Calculated properties

Al<sub>6</sub>C<sub>3</sub>N<sub>2</sub> (R-3m, No. 166)
functional: r2SCAN
elastic compliance sum S<sub>11</sub> + S<sub>12</sub> at 0 K: 2.27 1/TPa
elastic compliance constant s<sub>13</sub> at T = 0 K: -0.33 1/TPa
elastic compliance constant s<sub>33</sub> at T = 0 K: 2.56 1/TPa

Ni<sub>2</sub>In<sub>3</sub> intermetallic (P-3m1, No. 164)
functional: r2SCAN
elastic compliance sum S<sub>11</sub> + S<sub>12</sub> at 0 K: 4.78 1/TPa
elastic compliance constant s<sub>13</sub> at T = 0 K: -1.43 1/TPa
elastic compliance constant s<sub>33</sub> at T = 0 K: 5.53 1/TPa